First-principles data

[DFT-r2SCAN] BaCuGa (space group I41md): cell volume V = 318.5 Å³, number of atoms in the cell = 12
[SevenNet-0 (machine-learned potential)] AlIn₅Sb₆ (space group Cm): cell volume V = 850.6 Å³, number of formula units Z = 2
[rev-vdW-DF2] cubic Laves phase Ir₂La: cell volume V (Z = 8) = 455.5 Å³, volume per atom = 18.98 Å³
[HSE06+D3] GeNNa (space group P6₃mc): cell volume V (6 atoms) = 80.46 Å³
[DFT-r2SCAN] SnZr₃ (space group Pmmn): cell volume V (Z = 2) = 179.4 Å³
[r²SCAN+U] CuHgMn₂O₆ (space group C2/m): cell volume V = 286.0 Å³, number of formula units Z = 2, volume per atom = 14.30 Å³
[DFT-PBEsol] Ca₂NbO₆Sn (space group Pmm2): cell volume V (Z = 1) = 132.6 Å³
[DFT-r2SCAN] In₂LaNi₃ (space group P6̄2m): cell volume V (Z = 3) = 324.7 Å³
[HISS+SOC] HfMo₂N₂ (space group Immm): cell volume V (Z = 2) = 116.7 Å³, volume per atom = 11.67 Å³
[MACE-MPA-0 (machine-learned potential)] Ga₁₀La₂Ru (space group I4/mmm): cell volume V = 523.7 Å³, number of atoms in the cell = 26
[r²SCAN+U] CoCuF₆Mn (space group P1): cell volume V = 110.7 Å³, number of formula units Z = 1, volume per atom = 12.30 Å³
[HSEsol+SOC] V6ZnSb (space group Pm-3): cell volume V (8 atoms) = 108.7 Å³